Computed values

tetragonal NbSiSe (No. 129) | r2SCAN+rVV10 | computed VBM–CBM gap 0.00 eV
Tl2CeBr2Cl4 (C2/m) | hybrid DFT (HSE06) | computed VBM–CBM gap 2.55 eV
C15b YMgNi4(111) surface, top layer Ni, then Y | DFT (r2SCAN) | work function 3.65 eV
Ti(TeO3)2 (P21/c) | DFT (r2SCAN) | pressure derivative of the band gap -14.0 meV/GPa | computed hydrostatic deformation potential of the gap (dE_g/dlnV) 0.49 eV | computed dE_g^dir/d ln V 1.90 eV | bulk modulus of elasticity 35.2 GPa
monoclinic Ag(BF4)2 (No. 12) | r2SCAN+rVV10 | on-site magnetic moment m_Ag 0.61 μ_B
monoclinic SiTeS (No. 14) | hybrid DFT (HSE06) | computed smallest direct gap 2.75 eV
TbAl3Cl12 (P3112) | r2SCAN+rVV10 shifted to the HSE06 gap (remark: 4f levels left out) | absorption threshold for vertical transitions at α = 1 μm⁻¹ 5.69 eV | computed blueshift of the absorption onset from the bandgap 0.04 eV | absorption threshold for vertical transitions at α = 10 μm⁻¹ 7.18 eV | 589 nm absorption coefficient due to k-conserving transitions 0.00 per μm | ideal PCE at 0.5 μm absorber thickness (direct transitions only) 0.0 %
orthorhombic Hf6ZrIn (No. 38) | DFT (r2SCAN) | C_abs/V of a small sphere in water (400–700 nm) 17 μm²/μm³ | C_abs/V of a small sphere in water (700–1350 nm) 4.7 μm²/μm³
orthorhombic K3LiAs2O7 (No. 20) | DFT (r2SCAN) | valence-band separation E_v1 − E_v2 0.00 eV
cubic YSc6Se8 (No. 225), wavelength: 633, thickness: 10 | DFT-PBEsol | lowest principal plasma energy 4.22 eV | principal plasma energy ratio ħω_p,mid/ħω_p,max 1 | reflectance R at λ = 633 nm 13 % | Q_LSP (−ε′/ε″) at 633 nm 0.00 | CIE L* 52 | a* -5
monoclinic GaCrO3 (No. 15) | r2SCAN+U | largest atom-resolved magnetic moment 2.44 μ_B | magnetization 0.00 T | magnetic energy difference ΔE = E_other − E_FM (lowest-energy other order) -6 meV per magnetic atom
Hg0.633Ge0.367Te (F-43m), random alloy | hybrid DFT (HSE06) (remark: The cell didn't keep the structure that is given, since its atoms moved up to 1.7 Å from their sites and it was strained by 25%, so its values are those of a distorted form) | computed VBM–CBM gap 0.84 eV
rhombohedral AuSn2SeS3 (No. 166) | r2SCAN+rVV10 | bulk modulus B 48 GPa
monoclinic Nb2PdSe2S4 (No. 12) | r2SCAN+rVV10 | bulk modulus B 44 GPa
tetragonal SrHfTi2O7 (No. 119) | DFT (r2SCAN) | ρ_calc 5.84 g/cm3 | formation energy with respect to competing phases 59 meV/atom | cohesive energy (E_coh) 6.86 eV per atom
monoclinic Bi2HgO4 (No. 14) | r2SCAN+rVV10 | modulus of rigidity 21 GPa | elastic modulus 53 GPa